Simulation summary

Mn₂Fe₂Pt₂CoNi in Pm (1:1 superlattice) was studied in DFT-PBEsol, where its average bond length from Ni to its 12 closest atoms equals 2.602 angstrom and its average bond length from Co to its 12 closest atoms equals 2.600 angstrom.